First-principles data

SrAu2P2 (I4/mmm); mBEEF; volume of the conventional unit cell (Z = 2): 197.7 Å³
Li3AgPCl (R3m); PET-OMat-S (machine-learned potential); unit cell volume (hexagonal axes, Z = 3): 369.7 Å³
C12H10Cl2CdN2O4 (P-1); HSE06+D3(BJ); cell volume V: 342.3 Å³; number of atoms in the cell: 31
Co2Pt3Cu2 (R3m); EAM (force field); unit cell volume (hexagonal axes, Z = 3): 273.3 Å³; volume per atom: 13.01 Å³
La2Lu4O9 (C2/m); PBE; unit cell volume: 434.4 Å³; number of atoms in the cell: 30
metallic silver (Ag); vdW-DF-cx; volume of the unit cell (4 atoms): 67.72 Å³
CoRh2 (P42/mnm); r2SCAN; volume of the conventional unit cell (30 atoms): 398.4 Å³
Ti2Cd (I4/mmm); PBEsol; unit cell volume (Z = 2): 105.5 Å³; volume per atom: 17.59 Å³
V7Ni (I4/mmm); r2SCAN; volume of the unit cell: 205.8 Å³; number of atoms in the cell: 16
BaMg2Cu2 (I4/mmm); r2SCAN+SOC; unit-cell volume: 235.7 Å³; number of formula units Z: 2
Hf5Pt2Cu3In3Pb2 (Cm); r2SCAN+rVV10; cell volume: 612.9 Å³; number of atoms in the cell: 30; volume per atom: 20.43 Å³
ZnHfN2 (R-3m); HSE06; unit cell volume (hexagonal axes): 133.8 Å³; number of atoms in the cell: 12; volume per atom: 11.15 Å³
ZrNi4Zn (F-43m); r2SCAN; cell volume (Z = 4): 302.4 Å³
Hf3Nb2Si3 (P63/mcm); r2SCAN; volume of the unit cell (Z = 2): 279.0 Å³
CaLa3ZnAl5Th4Si6O10 (R3m); r2SCAN; conventional cell volume (hexagonal axes, Z = 3): 1625 Å³
ScRe3OsSi2 (Amm2); PBEsol; cell volume: 426.2 Å³; number of formula units Z: 4
Cu5Pt3Ni2 (P2/m); MACE-MPA-0 (machine-learned potential); volume of the conventional unit cell (10 atoms): 130.1 Å³; volume per atom: 13.01 Å³
In2NAs (Pmc21); MACE-MPA-0 (machine-learned potential); unit cell volume (Z = 2): 173.7 Å³; volume per atom: 21.72 Å³
NaScSeTe (R3m); PET-MAD-S 1.6+D3(BJ) (machine-learned potential); conventional cell volume (hexagonal axes): 301.5 Å³; number of atoms in the cell: 12
Sc4Sn2N (I4/mmm); r2SCAN; cell volume (14 atoms): 286.0 Å³
Sn2Si3 (R3m); GFN1-xTB (tight binding); cell volume V (hexagonal axes): 782.6 Å³; number of formula units Z: 6
B4AsP3 (P-43m); HSE06; conventional cell volume: 96.40 Å³; number of formula units Z: 1; volume per atom: 12.05 Å³
Mo3ZrS6Te2 (Imm2); rVV10; volume of the unit cell: 517.1 Å³; number of formula units Z: 2; volume per atom: 21.55 Å³
Zr2WGe2 (P4/mbm); PET-OMAD-S (machine-learned potential); unit cell volume (Z = 2): 173.1 Å³